Simulation summary

InAl<sub>2</sub>As<sub>2</sub>P (Pm) was studied in r2SCAN, where its mean bond length between the P site and its 4 nearest neighbours equals 2.472 angstrom.